{"formula": "Hf3ZrC3N", "sg": "Amm2", "xc": "PET-MAD-S 1.6 (machine-learned potential)", "unit-cell volume (16 atoms) [Å³]": 198.9, "volume per atom [Å³]": 12.43}
{"formula": "lead iodide PbI2", "sg": "Cmce", "xc": "PBE", "volume of the unit cell (12 atoms) [Å³]": 607.3}
{"formula": "rubidium thallium sulfide Rb4Tl2S5", "sg": "P-1", "xc": "r²SCAN+rVV10", "unit cell volume [Å³]": 698.5, "number of atoms in the cell": 22}
{"formula": "C30H18N6O4S12", "sg": "P-1", "xc": "r²SCAN+rVV10", "unit-cell volume (70 atoms) [Å³]": 854.0}